DFT results

[the Boltzmann equation for a metal (r2SCAN, scaled by Ziman's formula, with PBEsol's spin-orbit correction)] Ag2CuSbTe4 in I-42m: electrical resistivity due to phonon scattering at 77 K in the Ziman approximation, using r2SCAN with any correction for spin-orbit interaction = 30.19 μΩ-cm